formula; space group; functional; formation energy with SOC [eV atom⁻¹]; D(E_F) with spin-orbit interaction [per eV per atom]
ScCmO4; P4/mmm; r2SCAN; -3.007; 0.33
Cm4BCl5; #12; r2SCAN+rVV10; -1.815; 0.08